Formula; Symmetry; Theory; Electron λ_mfp(300 K) [nm]
TaNbC2; #166; phonons alone in PBEsol, at 300 K; 4.6